First-principles data

- triclinic HfNb3PtIn [P1]: PET-MAD-S 1.6 (machine-learned potential) heat of formation -0.30 eV atom⁻¹